Computed values

Calculations on substitutional indium on the tin site (In_Sn) in AgSn2Bi (P21/m, no. 11) (1-in-12 replacement) with DFT (PBEsol) yield a cell length a of 4.211 angstrom, a unit-cell edge length b of 8.543 angstrom, a lattice parameter c of 5.939 angstrom, an average distance from the impurity site to the 12 nearest atoms of 3.300 angstrom and a ΔV/V (per-atom volumes) of -0.240 %.

With r²SCAN with spin–orbit coupling, we obtain for Li2InGaSe4 (I-4, no. 82) a SOC-induced split-off energy of the valence band of 0.39 eV, a valence-band spin splitting Δv of 0.00 meV, a spin-splitting coefficient αVB of 0.10 eV Å and a CB spin splitting of 0.00 meV.

Calculations on YCo2Ga (R-3m, no. 166) with DFT (r2SCAN) yield a ratio of absorption cross-section to particle volume for a small sphere suspended in water at wavelengths of 400 to 700 nm of 23 μm²/μm³ and a ratio of absorption cross-section to particle volume for a small sphere suspended in water at wavelengths of 700 to 1350 nm of 6.7 μm²/μm³.

Calculations on Mg2Ge (110) on a ZnSnO3 (11-20) substrate with r²SCAN+rVV10 with HSE06 band edges yield a valence band offset (Mg2Ge relative to ZnSnO3) of 3.58 eV and a conduction band offset (Mg2Ge relative to ZnSnO3) of 0.85 eV.

With r²SCAN+U, we obtain for MnV3(PO4)6 (P1, no. 1) a ΔE_hull of 34 meV atom⁻¹ and a crystal density of 3.07 g/cm3.

With DFT (r2SCAN), we obtain for sodium dithiophosphate (Pbca, no. 61) a formation energy per atom of -1.74 eV per atom.

Calculations on RuRh2Pt (P4/mmm, no. 123) with DFT (PBEsol) (remark: without LO-TO splitting) yield a highest-frequency Γ mode without LO–TO splitting of 250 1/cm.

With r²SCAN with HSE06 band edges, we obtain for MoSi2 on InGaP2(110) (remark: this method failed a lab check: a barrier's change between two contacts on one III–V crystal; this method failed a lab check: a barrier's change between two nitrides or other such compounds on Si or Ge) an electron barrier height of 0.59 eV and a hole barrier height of 1.14 eV.

With r²SCAN+rVV10, we obtain for LiHg22Cd8CmS32 (P-42m, no. 111) an elastic shear modulus of 13 GPa and a Young's modulus E of 36 GPa.

Calculations on K5AgO2Te (P4/mmm, no. 123) with evGW0@r²SCAN yield a calculated VBM–CBM gap of 3.02 eV.

With r²SCAN+rVV10, we obtain for K3CeY2Se6 (C2/m, no. 12) (at 600 kelvin) a median vg (heat carriers, highest-κ direction) of 1.5 km s⁻¹ and a median τ of heat-carrying phonons along the κ_max direction of 5.1 ps.

Calculations on Mg2ScS3 (P-3m1) with DFT (r2SCAN) yield an interband contribution to ε2 at 3 eV of 0.75 and an interband contribution to ε2 at 5 eV of 3.1.

Calculations on B4O3N2 (Fmm2, no. 42) with hybrid DFT (HSE06) yield a calculated direct band gap of 6.60 eV.

Calculations on GeSi7C2 (R3m, no. 160) with hybrid DFT (HSE06) yield a lowest optical phonon frequency at Γ (imaginary shown as negative) of 85.27 1/cm.

Calculations on SrAg2O2 (I41/amd, no. 141) with LDA+U (remark: without LO-TO splitting) yield a highest-frequency Γ mode without LO–TO splitting of 569 1/cm.

With DFT (r2SCAN), we obtain for Sr2PtAlO6 (P-1, no. 2) a ħω_p of 2.31 eV, a root mean square (RMS) electron velocity on the Fermi surface of 2.16 ×10⁵ m/s, a product of electrical resistivity ρ and carrier mean free path λ of 20.2 ×10⁻¹⁶ Ω m², an ωp,min of 2.27 eV, a ħω_p (max) of 2.35 eV and a ρλ product along the best axis of 19.5 ×10⁻¹⁶ Ω m².

With r²SCAN+U, we obtain for a neutral magnesium vacancy defect (Vac_Mg) in Mg6NiO8 (Fm-3m, no. 225) (at the Mg-rich extreme) a total magnetic moment change ΔM of 2 μ_B.

With r²SCAN+rVV10, we obtain for HgSn4Se8 (R-3m, no. 166) an interband contribution to ε2 at 0.5 eV of 4.5, an interband contribution to ε2 at 0.75 eV of 6.8, an interband contribution to ε2 at 1 eV of 8.9, an interband contribution to ε2 at 1.25 eV of 3.7, an interband contribution to ε2 at 1.5 eV of 2.1 and an interband contribution to ε2 at 2 eV of 3.3.

With r²SCAN+rVV10, we obtain for NaAgAl2O4 (P21) an atomic volume of 12.4 Å3/atom.

With hybrid DFT (HSE06), we obtain for Y2Ag2SiGe (P-3m1) (2 + 2 superlattice) a calculated VBM–CBM gap of 0.00 eV.

With hybrid DFT (HSE06), we obtain for K2Sn3Br8 (C2/m, no. 12) a calculated VBM–CBM gap of 3.22 eV.

Calculations on Mn2PtGe (P4/mmm, no. 123) with DFT (r2SCAN) yield a magnitude of the Ge quadrupole coupling constant of 30.5 MHz and a frequency of the uppermost Ge NQR line of 5.08 MHz.

Calculations on YSc2Zn3 (P4/mmm) with DFT (r2SCAN) (remark: metallic, and in good metals electrons carry most of the heat) yield a K/G of 1.69, a vl of 5.10 km s⁻¹, a transverse wave speed cT of 2.93 km s⁻¹, a mean sound velocity vm of 3.26 km s⁻¹, a Debye temperature of 359 K and a glass limit of κ_lat of 0.83 W/m-K.

With r²SCAN+U, we obtain for NiGeTeO6 (P-31c, no. 163) an rms displacement of Ni along c at 298 K of 0.071 angstrom, an rms thermal displacement of Ni atoms normal to the c axis at 298 K of 0.069 angstrom, an rms displacement of Ge along c at 298 K of 0.067 angstrom, an rms thermal displacement of Ge atoms normal to the c axis at 298 K of 0.053 angstrom, an rms displacement of Te along c at 298 K of 0.060 angstrom and an rms thermal displacement of Te atoms normal to the c axis at 298 K of 0.049 angstrom.